Calculated properties

When C at an interstitial site (C_i) in Hf3N4Sc (Pm-3m) is calculated with r²SCAN (remark: with one N atom pushed out of its site, sensitive to the k-mesh), the E_bind (single C interstitial) is -4.20 eV.